Computed values

With SCAN, we obtain for tetragonal KCuF<sub>3</sub> (I4/mcm, #140) a local spin moment on Cu of 0.75 μ_B. As measured, it has an ordered moment of 0.54 μB (tetragonal D4h^18, for Cu, 4.2 K).